Computed values

PrSO4Cl (P21/c, No. 14) was studied in HSE, where its ion-clamped dielectric constant equals 3.01, its index of refraction equals 1.74, its linear birefringence equals 0.031, its optical reflectivity at photon energies below E_g equals 0.072 and its clamped-ion polarisability equals 10.2 Å³ per formula unit. Within r²SCAN, Zn2Ba2ClF7 (P21/m, No. 11) is found to have an EFG V_zz (Cl) of 9.33 ×10²¹ V/m², a η_Q(Cl) of 0.18, a Cl quadrupolar coupling constant C_Q (absolute value) of 18.4 MHz and a highest NQR transition frequency for Cl of 9.26 MHz. Within r²SCAN, CsAsF4 (P21) is found to have a c_V(298 K) of 0.460 J/g·K. Within HSE06 with spin-orbit coupling, CdKSb (P4/nmm, No. 129) is found to have a calculated bandgap of 0.17 eV. CdMgSeS (Pmm2, No. 25) (-2.25% biaxial strain parallel to (001)) was studied in r2SCAN+D4, where its volume per atom equals 19.6 Å³ per atom. Within r²SCAN, Ba3(PSe4)(PO4) (P-1) is found to have a CBM effective mass of 0.73 m_0. Within r2SCAN+U+rVV10, VTlCs2Br6 (Fm-3m, No. 225) is found to have an electron DOS mass m_de of 12 m_0, an effective DOS N_c (T = 300 K) of 1e+21 cm⁻³, a spacing of the two lowest conduction bands in the spin channel of the CBM of 1.12 eV, a m_h* of 1.8 m_0, a density of states effective mass of holes of 2.4 m_0 and a 300 K effective density of valence-band states N_V of 9.4e+19 cm⁻³. Within r²SCAN, Cu4Ho3Ge4 (Immm, No. 71) is found to have a free-carrier plasma energy without interband screening of 3.24 eV, a minimum Drude plasma frequency over polarization directions of 2.57 eV, a lowest bulk plasmon energy of 15.99 eV, an absorptance averaged over the solar spectrum in the opaque limit of 51 %, a T_lum (film thickness 10 nm) of 27 % and a bandwidth of hyperbolic dispersion of 0.00 eV. ordered Al1.5Ga0.5O3 (Pc, No. 7) was studied in HSE, where its volume per atom equals 8.5 Å³ per atom. Sn5La8S (I-4, No. 82) was studied in r²SCAN, where its Curie temperature equals 48 K, its magnetic transition temperature (MFA) equals 54 K, its Curie–Weiss θ equals 54 K and its magnon bandwidth equals 200 meV. Within r²SCAN, the (001) surface of BiGaO3 (Pcca) is found to have a surface energy σ of 0.66 J m⁻². AgCuNb (P63/mmc, No. 194) was studied in GGA-PBEsol, where its bulk elastic modulus equals 171 GPa.